First-principles data

When PtReS$_4$ (space group P2/m, No. 10) is calculated with rev-vdW-DF2, the unit cell volume (Z = 1) is 108.2 Å³ and the volume per atom is 18.04 Å³. We ran DFT-PBEsol on YAl$_2$BO$_6$ (space group R32, No. 155) and found that its unit cell volume (hexagonal axes, Z = 3) is 283.5 Å³. We ran DFT-r2SCAN on BeCd$_2$SeTe$_2$ (space group I$\bar{4}$m2, No. 119) and found that its unit cell volume is 343.8 Å³ and its number of atoms in the cell is 12. When ZrSi$_2$N$_4$ (space group Pm, No. 6) is calculated with DFT-PBE, the unit cell volume is 174.1 Å³, the number of atoms in the cell is 14 and the volume per atom is 12.44 Å³. We ran DFT-PBE on TlIn (space group R$\bar{3}$m, No. 166) and found that its unit cell volume (hexagonal axes, Z = 3) is 175.7 Å³. When LaAlGe (space group I4$_1$md, No. 109) is calculated with revTPSS, the unit cell volume is 276.3 Å³ and the number of atoms in the cell is 12. When IrAsTe (space group Pca2$_1$, No. 29) is calculated with DFT-PBEsol, the unit cell volume is 235.1 Å³ and the number of atoms in the cell is 12. We ran r²SCANh on SrPd3O4 (space group Pm-3n) and found that its unit cell volume (16 atoms) is 197.3 Å³ and its volume per atom is 12.33 Å³. When Rb$_3$Au$_7$ (space group Cmmm, No. 65) is calculated with DFT-PBE, the unit cell volume (20 atoms) is 573.0 Å³. When Be$_4$S$_3$O (space group Amm2, No. 38) is calculated with DFT-PBEsol, the unit cell volume (16 atoms) is 202.4 Å³. We ran r²SCAN+rVV10 on C12H4F4I2N2 (space group P-1) and found that its unit cell volume (Z = 2) is 655.2 Å³. When Li2GeTe3 (space group Imm2) is calculated with PET-OMat-S (machine-learned potential), the unit cell volume is 372.6 Å³ and the number of formula units Z is 2.